| Crystal | Case | Theory | Remark | Result | expt. |
|---|---|---|---|---|---|
| As_(Ge,Si) at the C49-TiSi2(010)/Si0.5Ge0.5(001) interface | impurity sheet density 1.62×10¹⁴ cm⁻² | DFT-HSE06 | an idealized interface; the same calculation in r2SCAN failed its lab check | n-type SBH 0.65 eV; p-type Schottky barrier height 0.28 eV | - |
| dinickel germanide (001)/zinc oxide (11-20) | - | r²SCAN+rVV10 with HSE06 band edges | this method failed a lab check: a barrier's change between two metals on one substrate | n-SBH 0.11 eV; p-SBH 2.41 eV | - |
| gallium nitride (000-1)–zirconium diboride interface | - | r²SCAN with HSE06 band edges | this method failed its lab check | n-SBH -1.17 eV; p-SBH 4.32 eV | - |
| aluminum arsenide (110)–tantalum diboride interface | - | r²SCAN with HSE06 band edges | this method failed a lab check: a barrier's change between two contacts on one III–V crystal; this method failed a lab check: a barrier's change between two nitrides or other such compounds on Si or Ge | n-SBH 0.428 eV; p-SBH 1.56 eV | - |
| IrSn on AlGaN2(000-1) | - | r²SCAN with HSE06 band edges | this method failed its lab check | n-SBH 2.00 eV; p-SBH 2.18 eV | - |
| Ru(0001) on YF3(111) (β-YF3 structure) | - | r²SCAN+rVV10 with HSE06 band edges | - | n-SBH 4.14 eV | - |
| titanium(0001)/Ag3PSe4(010) | - | r²SCAN+rVV10 with HSE06 band edges | this method failed a lab check: a barrier's change between two metals on one substrate | n-SBH 0.90 eV; p-SBH 0.43 eV | - |
| Pm-3m CoAl(100) on Ia-3 Dy2O3(110) | - | r²SCAN+rVV10 with HSE06 band edges | this method failed a lab check: a barrier's change between two metals on one substrate; 4f levels left out | n-SBH 1.71 eV; p-SBH 3.78 eV | - |
| titanium(0001)/InGaSb2(100) [zincblende (110)] | - | r²SCAN+rVV10 with HSE06 band edges | this method failed a lab check: a barrier's change between two metals on one substrate | n-SBH -0.12 eV; p-SBH 0.23 eV | - |
| titanium disilicide (010) [Cmcm]/iron disulfide (100) | - | r²SCAN+rVV10 with HSE06 band edges | this method failed a lab check: a barrier's change between two metals on one substrate | n-SBH 0.43 eV; p-SBH 1.81 eV | - |
| TiSi(001)/Si(111) interface with Sn substituted for Si | impurity sheet density 1.95×10¹⁴ cm⁻² | DFT-r2SCAN | an idealized interface; this method failed its lab check | n-type SBH 0.19 eV; p-type Schottky barrier height 0.58 eV | - |
| Pt6Si5(001)/hafnium trisulfide (001) | - | r²SCAN+rVV10 with HSE06 band edges | this method failed a lab check: a barrier's change between two metals on one substrate | n-SBH 0.15 eV; p-SBH 1.79 eV | - |
| trinickel phosphide (100)/thorium disulfide (100) | - | r²SCAN+rVV10 with HSE06 band edges | this method failed a lab check: a barrier's change between two metals on one substrate | n-SBH 0.0697 eV; p-SBH 1.58 eV | - |
| gold(001)/zirconia(001) (baddeleyite type) interface | - | r²SCAN+rVV10 with HSE06 band edges | - | n-SBH 1.71 eV | Au on ZrO2: Schottky barrier for electrons = 3.5 eV (ALD film on (100) Si, internal photoemission) |
| cerium(111)/Sr-ended orthorhombic perovskite-structured strontium hafnate (101) interface | - | r²SCAN+rVV10 with HSE06 band edges | - | n-SBH 1.40 eV | - |
| nickel monosilicide (111)/cubic zirconia(111) | - | r²SCAN+rVV10 with HSE06 band edges | this method failed a lab check: a barrier's change between two metals on one substrate | n-SBH 1.01 eV; p-SBH 3.98 eV | - |